Si2GeSb4 [P21/m] | DFT-HSE06 | calculated energy gap 0.00 eV
intermetallic ScNbCo<sub>2</sub>Bi<sub>2</sub> [No. 122] | DFT-HSE06 | calculated energy gap 1.36 eV
Ca<sub>2</sub>YNbO<sub>6</sub> (calcium yttrium niobium oxide) [No. 4] | r²SCANh | calculated energy gap 5.21 eV
ordered NbAs<sub>0.25</sub>P<sub>0.75</sub> [No. 9], Cc ordering, 38% unlike pairs | DFT-PBE | calculated energy gap 0.00 eV
Mg<sub>2</sub>ZrBr<sub>6</sub> (magnesium zirconium bromide) [No. 156], start: r²SCAN | GW (G0W0@r²SCAN) | calculated energy gap 1.79 eV
Ga(NH<sub>3</sub>)<sub>2</sub>F<sub>3</sub> [No. 12] | DFT-HSE06 | calculated energy gap 7.21 eV
Cu3Au-type Pt<sub>3</sub>Sn, under 4 GPa | DFT-r2SCAN | calculated energy gap 0.00 eV
MnHfTaO<sub>6</sub> (manganese hafnium tantalum oxide) [No. 7] | DFT-PBE | calculated energy gap 0.43 eV